Computed values

## Br3 Cs1 Li2 [P-4m2]
SevenNet-0 (machine-learned potential) results
elastic stiffness constant C<sub>44</sub>: 9.63 GPa
Poisson's ratio (Hill): 0.279
aggregate compressional wave velocity V<sub>P</sub>: 2.777 km s⁻¹
transverse sound velocity v<sub>t</sub> of the polycrystalline aggregate: 1.538 km s⁻¹
Θ<sub>D</sub> (elastic): 161.6 K

## Al3 Bi2 P1 [P3m1]
SevenNet-l3i5 (machine-learned potential) results
elastic stiffness constant C<sub>44</sub>: 15.39 GPa
Poisson's ratio (Hill): 0.355
aggregate compressional wave velocity V<sub>P</sub>: 3.601 km s⁻¹
transverse sound velocity v<sub>t</sub> of the polycrystalline aggregate: 1.709 km s⁻¹
Θ<sub>D</sub> (elastic): 187.7 K